Calculated properties

Gd2Ir2O7 (Fd-3m) by r²SCAN => mean phonon frequency 345 cm-1, Debye temperature of the mean phonon frequency 661 K, widest phonon gap 26 cm-1, zero point energy 64.1 meV/atom, isochoric specific heat at 298 K 0.262 J/(g K)
BeZnSi<sub>2</sub>As<sub>4</sub> (I-4), As monovacancy (V<sub>As</sub>), defect formation energy minimized over growth conditions by r2SCAN with HSE06 band edges => formation energy with Fermi level in mid gap 2.47 eV